First-principles data

r2SCAN with HSE06 band edges gives C on N's site in PtN2 (space group Pa-3) (in equilibrium with the phases into which the crystal would decompose) a formation energy (charge 0, Fermi level at VBM) of 1.40 eV and a formation energy (charge -1, Fermi level at VBM) of 1.42 eV.
r2SCAN with HSE06 band edges predicts that the point defect V(O) in MgBaO2 (space group P4/nmm) (under growth conditions most conducive to the defect, on the 2a site at (0.75, 0.25, 0)) (remark: further charges may be stable) has a formation energy (charge +2, Fermi level at VBM) of -5.36 eV, a formation energy (charge +1, Fermi level at VBM) of -2.44 eV and a formation energy (charge 0, Fermi level at VBM) of 1.16 eV.
r2SCAN with HSE06 band edges predicts that the point defect P(i) in ferroelectric orthorhombic hafnium dioxide (Δμ at the growth limit of lowest defect ΔHf) has a formation energy (charge +5, Fermi level at VBM) of -8.88 eV, a formation energy (charge +3, Fermi level at VBM) of -4.25 eV, a formation energy (charge +2, Fermi level at VBM) of -0.07 eV, a formation energy (charge +1, Fermi level at VBM) of 2.62 eV, a formation energy (charge 0, Fermi level at VBM) of 6.76 eV and a formation energy (charge -1, Fermi level at VBM) of 10.07 eV.
r2SCAN+rVV10 with HSE06 band edges gives Cd vacancy in Cd4BeSe5 (space group I-4) (in the growth that favours it most) (remark: further charges may be stable) a formation energy (charge +2, Fermi level at VBM) of 1.49 eV, a formation energy (charge 0, Fermi level at VBM) of 2.12 eV, a formation energy (charge -1, Fermi level at VBM) of 2.55 eV and a formation energy (charge -2, Fermi level at VBM) of 3.54 eV.
r2SCAN with HSE06 band edges predicts that the point defect Co(Zr) in pyrochlore-type lanthanum zirconium oxide (Δμ at the growth limit of lowest defect ΔHf) (remark: further charges may be stable) has a formation energy (charge -3, Fermi level at VBM) of 11.50 eV.
r2SCAN+rVV10 with HSE06 band edges gives interstitial Li in Rb2PtCl6 (space group Fm-3m) (in the growth that favours it most) (remark: further charges may be stable) a formation energy (charge +1, Fermi level at VBM) of -1.33 eV and a formation energy (charge 0, Fermi level at VBM) of 0.78 eV.
r2SCAN with HSE06 band edges gives vanadium substituting for W in WSr3N4 (space group Pmn21) (Δμ at the growth limit of lowest defect ΔHf) a formation energy (charge +1, Fermi level at VBM) of 1.57 eV, a formation energy (charge 0, Fermi level at VBM) of 1.84 eV and a formation energy (charge -1, Fermi level at VBM) of 3.05 eV.
r2SCAN with HSE06 band edges gives Al on Ca's site in CaAl2SiO6 (space group Cc) (in the growth that favours it most) a formation energy (charge +1, Fermi level at VBM) of -1.85 eV, a formation energy (charge 0, Fermi level at VBM) of 3.13 eV and a formation energy (charge -1, Fermi level at VBM) of 8.93 eV.
r2SCAN with HSE06 band edges predicts that the point defect S(i) in Cd5OS4 (space group I-4m2) (Δμ at the growth limit of lowest defect ΔHf) has a formation energy (charge +2, Fermi level at VBM) of 0.35 eV, a formation energy (charge +1, Fermi level at VBM) of 0.69 eV and a formation energy (charge 0, Fermi level at VBM) of 1.70 eV.
r2SCAN with HSE06 band edges predicts that Eu on the Sc site in monoclinic ScGa<sub>7</sub>N<sub>8</sub> (space group No. 8) (optimal growth conditions for forming the defect) has a formation energy (charge -1, Fermi level at VBM) of 4.12 eV.
r2SCAN+rVV10 with HSE06 band edges gives the point defect V(Te) in Y2BaTe4 (space group Pnma) (growth environment most conducive to this defect, lattice site 4c (0.37, 0.25, 0.53)) (remark: further charges may be stable) a formation energy (charge +2, Fermi level at VBM) of -0.64 eV, a formation energy (charge +1, Fermi level at VBM) of 0.66 eV and a formation energy (charge 0, Fermi level at VBM) of 2.04 eV.
r2SCAN with HSE06 band edges gives interstitial H in Cu2TiSe3 (space group C2/m) (in the growth that favours it most) a formation energy (charge +1, Fermi level at VBM) of 1.16 eV, a formation energy (charge 0, Fermi level at VBM) of 1.84 eV and a formation energy (charge -1, Fermi level at VBM) of 2.59 eV.
r2SCAN with HSE06 band edges predicts that the point defect Cl(O) in strontium titanium oxide (SrTiO3) (space group Imma) (8g site at (0.25, 0.51, 0.25), under growth conditions most favorable to the defect) (remark: further charges may be stable; By its imaginary polar vibration the perfect crystal would distort at 0 K, and these numbers are for the undistorted form) has a formation energy (charge 0, Fermi level at VBM) of 2.64 eV.
r2SCAN+rVV10 with HSE06 band edges gives the point defect V(C) in C18H12Lu2O14 (space group P-1) (2i, frac. coords. 0.13 0.45 0.08, atomic μ fixed by the host's decomposition phases) (remark: further charges may be stable) a formation energy (charge +1, Fermi level at VBM) of 0.59 eV, a formation energy (charge 0, Fermi level at VBM) of 1.05 eV and a formation energy (charge -1, Fermi level at VBM) of 5.17 eV.
r2SCAN+rVV10 with HSE06 band edges gives the point defect V(Hg) in ordered Hg0.25Cd0.75Se (space group Pmn21) (Δμ at the growth limit of lowest defect ΔHf) (remark: further charges may be stable) a formation energy (charge +4, Fermi level at VBM) of 2.41 eV, a formation energy (charge +2, Fermi level at VBM) of 1.57 eV, a formation energy (charge 0, Fermi level at VBM) of 2.12 eV, a formation energy (charge -1, Fermi level at VBM) of 2.30 eV and a formation energy (charge -2, Fermi level at VBM) of 2.95 eV.
r2SCAN with HSE06 band edges gives the point defect V(Ag) in Ag3LaP2S8 (space group C2/c) (Wyckoff position 8f (0.15, 0.11, 0.77), at the chemical potential limit most favorable to the defect) (remark: further charges may be stable) a formation energy (charge -1, Fermi level at VBM) of 1.08 eV.
r2SCAN with HSE06 band edges predicts that the point defect H(i) in Ba3Si4P6 (space group P21/m) (Δμ at the growth limit of lowest defect ΔHf) has a formation energy (charge +1, Fermi level at VBM) of 0.31 eV, a formation energy (charge 0, Fermi level at VBM) of 1.39 eV and a formation energy (charge -1, Fermi level at VBM) of 2.51 eV.
r2SCAN with HSE06 band edges gives Hf on La's site in rhombohedral LaOF (space group R-3m) (in the growth that favours it most) a formation energy (charge +1, Fermi level at VBM) of -3.32 eV.
r2SCAN with HSE06 band edges predicts that F on O's site in In2SnO5 (space group Cmcm) (site 8f at 0 0.05 0.12, in the growth that favours it most) has a formation energy (charge +1, Fermi level at VBM) of -2.81 eV and a formation energy (charge 0, Fermi level at VBM) of 0.08 eV.
r2SCAN with HSE06 band edges gives the point defect O(i) in Zr3O3N2 (space group Cmcm) (Δμ at the growth limit of lowest defect ΔHf) a formation energy (charge -2, Fermi level at VBM) of 7.22 eV.
r2SCAN with HSE06 band edges gives the point defect Ba(K) in β-potassium tetrahydridoborate (atomic chemical potentials pinned by the products of host decomposition) a formation energy (charge +1, Fermi level at VBM) of -3.65 eV, a formation energy (charge 0, Fermi level at VBM) of 2.53 eV and a formation energy (charge -1, Fermi level at VBM) of 9.95 eV.
r2SCAN with HSE06 band edges predicts that the point defect Sb(Te) in Sc6TeO12 (space group R-3) (Δμ at the growth limit of lowest defect ΔHf) (remark: further charges may be stable) has a formation energy (charge -1, Fermi level at VBM) of 2.44 eV.
r2SCAN with HSE06 band edges gives Si on Ga's site in CaGa2Se4 (space group Fddd) (site 32h at 0.12 0.26 0.75, in the growth that favours it most) (remark: further charges may be stable) a formation energy (charge +1, Fermi level at VBM) of -1.14 eV and a formation energy (charge -1, Fermi level at VBM) of 3.86 eV.
r2SCAN with HSE06 band edges gives the point defect Hf(i) in ordered Hf0.875Zr0.125O2 (space group P-1) (Δμ at the growth limit of lowest defect ΔHf) (remark: further charges may be stable) a formation energy (charge +4, Fermi level at VBM) of -10.19 eV and a formation energy (charge +3, Fermi level at VBM) of -6.92 eV.